First-principles data

calcium magnesium platinum germanide (CaMgPt2Ge2) in P-3m1 was studied in r2SCAN meta-GGA, where its energy width ΔE of the hyperbolic window equals 0.49 eV and its interband ε2 averaged over 800–2500 nm equals 18.